Simulation summary

r²SCAN+rVV10 gives MgZrSb₂ in P-3m1 a second-order elastic constant C11 of 103 GPa, a second-order elastic constant C12 of 45.4 GPa, a second-order elastic constant C13 of 49.9 GPa, a second-order elastic constant C33 of 114 GPa, a second-order elastic constant C44 of 55.8 GPa and a second-order elastic constant C14 of 0.5 GPa.

r2SCAN gives CaRuIr₂Ga₄ in R-3m a second-order elastic constant C11 of 263 GPa, a second-order elastic constant C12 of 116 GPa, a second-order elastic constant C13 of 56.7 GPa, a second-order elastic constant C33 of 126 GPa, a second-order elastic constant C44 of 59.3 GPa and a second-order elastic constant C14 of -29.2 GPa.

r2SCAN gives BaCaCuO₃ in C2/m a second-order elastic constant C46 of 9.9 GPa.

r2SCAN gives Ca₂TeO₅ in C2/c a second-order elastic constant C44 of 46.4 GPa, a second-order elastic constant C55 of 91.0 GPa, a second-order elastic constant C66 of 71.9 GPa, a second-order elastic constant C15 of 4.3 GPa, a second-order elastic constant C25 of 3.5 GPa and a second-order elastic constant C35 of -21.7 GPa.

r²SCAN+U+rVV10 gives Fe(N₂H₅)₂(SO₄)₂ in P-1 a second-order elastic constant C24 of -5.1 GPa, a second-order elastic constant C25 of 2.5 GPa, a second-order elastic constant C26 of 4.5 GPa, a second-order elastic constant C34 of -6.0 GPa, a second-order elastic constant C35 of 1.0 GPa and a second-order elastic constant C36 of -4.1 GPa.

r2SCAN gives CaNiRuSi₂ in I-4m2 a second-order elastic constant C11 of 237 GPa, a second-order elastic constant C12 of 94.8 GPa, a second-order elastic constant C13 of 71.3 GPa, a second-order elastic constant C33 of 180 GPa, a second-order elastic constant C44 of 84.3 GPa and a second-order elastic constant C66 of 112 GPa.

r2SCAN gives Y₂PtZn₃ in Pmm2 a second-order elastic constant C11 of 96.1 GPa, a second-order elastic constant C12 of 56.9 GPa, a second-order elastic constant C13 of 61.8 GPa, a second-order elastic constant C22 of 154 GPa, a second-order elastic constant C23 of 73.8 GPa and a second-order elastic constant C33 of 156 GPa.

r2SCAN gives La₂Rh₃Ga in R-3m a second-order elastic constant C11 of 186 GPa, a second-order elastic constant C12 of 59.1 GPa, a second-order elastic constant C13 of 96.0 GPa, a second-order elastic constant C33 of 233 GPa, a second-order elastic constant C44 of 23.9 GPa and a second-order elastic constant C14 of 5.4 GPa.

r²SCAN+rVV10 predicts that Ba₂CuAsO in P2₁/m has a second-order elastic constant C11 of 85.0 GPa, a second-order elastic constant C12 of 33.3 GPa, a second-order elastic constant C13 of 38.0 GPa, a second-order elastic constant C22 of 126 GPa, a second-order elastic constant C23 of 36.6 GPa and a second-order elastic constant C33 of 89.3 GPa.

r²SCAN+U predicts that Sr2BiFeO6 in P21/c has a second-order elastic constant C11 of 240 GPa, a second-order elastic constant C12 of 98.9 GPa, a second-order elastic constant C13 of 110 GPa, a second-order elastic constant C22 of 232 GPa, a second-order elastic constant C23 of 92.5 GPa and a second-order elastic constant C33 of 240 GPa.

r2SCAN predicts that CaIr₂Ge₂ in I4/mmm has a second-order elastic constant C11 of 253 GPa, a second-order elastic constant C12 of 95.7 GPa, a second-order elastic constant C13 of 74.9 GPa, a second-order elastic constant C33 of 196 GPa, a second-order elastic constant C44 of 63.2 GPa and a second-order elastic constant C66 of 104 GPa.

r²SCAN+rVV10 gives C₁₈H₁₂F₄ in P-1 a second-order elastic constant C24 of 9.8 GPa, a second-order elastic constant C25 of -4.4 GPa, a second-order elastic constant C26 of -9.1 GPa, a second-order elastic constant C34 of -0.9 GPa, a second-order elastic constant C35 of -1.4 GPa and a second-order elastic constant C36 of -2.6 GPa.

r2SCAN gives LaZn₄Si₃ in P4/mmm a second-order elastic constant C11 of 128 GPa, a second-order elastic constant C12 of 72.0 GPa, a second-order elastic constant C13 of 55.4 GPa, a second-order elastic constant C33 of 161 GPa, a second-order elastic constant C44 of 73.9 GPa and a second-order elastic constant C66 of 43.4 GPa.

r²SCAN+U gives BaNi₄O₈ in R-3m a second-order elastic constant C11 of 242 GPa, a second-order elastic constant C12 of 67.6 GPa, a second-order elastic constant C13 of 37.1 GPa, a second-order elastic constant C33 of 147 GPa, a second-order elastic constant C44 of 18.5 GPa and a second-order elastic constant C14 of -5.1 GPa.

r²SCAN+rVV10 predicts that C₅H₆N₂O₄ in C2/c has a second-order elastic constant C44 of 3.3 GPa, a second-order elastic constant C55 of 6.5 GPa, a second-order elastic constant C66 of 7.4 GPa, a second-order elastic constant C15 of 0.4 GPa, a second-order elastic constant C25 of -2.5 GPa and a second-order elastic constant C35 of -0.8 GPa.

r2SCAN gives Tb2Cu(SO4)2(TeO3)2 in P-1 a second-order elastic constant C24 of -1.0 GPa, a second-order elastic constant C25 of -6.0 GPa, a second-order elastic constant C26 of -1.5 GPa, a second-order elastic constant C34 of -0.1 GPa, a second-order elastic constant C35 of -3.9 GPa and a second-order elastic constant C36 of 12.8 GPa.

r2SCAN predicts that CoIrTe6 in R-3 (remark: elastically unstable) has a second-order elastic constant C15 of 9.0 GPa.

r2SCAN predicts that Sc₆SiS₅ in C2/m has a second-order elastic constant C44 of 78.8 GPa, a second-order elastic constant C55 of 79.4 GPa, a second-order elastic constant C66 of 62.8 GPa, a second-order elastic constant C15 of -22.8 GPa, a second-order elastic constant C25 of 22.7 GPa and a second-order elastic constant C35 of 0.7 GPa.

r²SCAN+rVV10 predicts that C₄H₆O₆Zn in P2₁/c has a second-order elastic constant C11 of 53.7 GPa, a second-order elastic constant C12 of 13.4 GPa, a second-order elastic constant C13 of 21.8 GPa, a second-order elastic constant C22 of 52.1 GPa, a second-order elastic constant C23 of 34.4 GPa and a second-order elastic constant C33 of 233 GPa.

r2SCAN gives SrPdP in P6₃/mmc a second-order elastic constant C11 of 156 GPa, a second-order elastic constant C12 of 87.5 GPa, a second-order elastic constant C13 of 38.9 GPa, a second-order elastic constant C33 of 111 GPa and a second-order elastic constant C44 of 32.9 GPa.

r2SCAN predicts that La₂Rh₅Cu₅ in Pmmm has a second-order elastic constant C44 of 50.7 GPa, a second-order elastic constant C55 of 49.7 GPa and a second-order elastic constant C66 of 67.3 GPa.

r²SCAN+U predicts that Mn₅Nb(PO₄)₆ in P1 has a second-order elastic constant C24 of -16.0 GPa, a second-order elastic constant C25 of 8.3 GPa, a second-order elastic constant C26 of 11.4 GPa, a second-order elastic constant C34 of -18.7 GPa, a second-order elastic constant C35 of 11.7 GPa and a second-order elastic constant C36 of 5.2 GPa.

r²SCAN+rVV10 predicts that CrTeSe₄ in C2/m has a second-order elastic constant C44 of 43.1 GPa, a second-order elastic constant C55 of 27.5 GPa, a second-order elastic constant C66 of 13.1 GPa, a second-order elastic constant C15 of -17.7 GPa, a second-order elastic constant C25 of -1.0 GPa and a second-order elastic constant C35 of -29.0 GPa.

r²SCAN+rVV10 predicts that Cu(NH₃)₂Br in C2/c has a second-order elastic constant C46 of -0.8 GPa.

r2SCAN predicts that Sr4Cu3Si in Pmm2 has a second-order elastic constant C44 of 21.6 GPa, a second-order elastic constant C55 of 17.6 GPa and a second-order elastic constant C66 of 17.3 GPa.

r2SCAN gives Mn2Co4GaAl in P4/mmm a second-order elastic constant C11 of 375 GPa, a second-order elastic constant C12 of 51.4 GPa, a second-order elastic constant C13 of 154 GPa, a second-order elastic constant C33 of 274 GPa, a second-order elastic constant C44 of 162 GPa and a second-order elastic constant C66 of 60.2 GPa.

r2SCAN predicts that Sc₂Zr₃Co₂ in C2/m has a second-order elastic constant C46 of -1.5 GPa.

r2SCAN predicts that BaZnOS in Pca2₁ has a second-order elastic constant C11 of 138 GPa, a second-order elastic constant C12 of 12.4 GPa, a second-order elastic constant C13 of 25.8 GPa, a second-order elastic constant C22 of 75.9 GPa, a second-order elastic constant C23 of -6.2 GPa and a second-order elastic constant C33 of 154 GPa.

r2SCAN gives SrMg₂Ga₂N₄ in Cm a second-order elastic constant C46 of -1.8 GPa.

r2SCAN gives Ta₄AlC₂ in Cmcm a second-order elastic constant C11 of 379 GPa, a second-order elastic constant C12 of 196 GPa, a second-order elastic constant C13 of 163 GPa, a second-order elastic constant C22 of 324 GPa, a second-order elastic constant C23 of 180 GPa and a second-order elastic constant C33 of 376 GPa.

r²SCAN+rVV10 predicts that La5As4Te in C2/m has a second-order elastic constant C44 of 36.3 GPa, a second-order elastic constant C55 of 48.2 GPa, a second-order elastic constant C66 of 63.6 GPa, a second-order elastic constant C15 of -7.6 GPa, a second-order elastic constant C25 of -16.9 GPa and a second-order elastic constant C35 of 24.7 GPa.

r²SCAN+U gives CaV3O7 in Pnma a second-order elastic constant C44 of 37.9 GPa, a second-order elastic constant C55 of 25.2 GPa and a second-order elastic constant C66 of 42.0 GPa.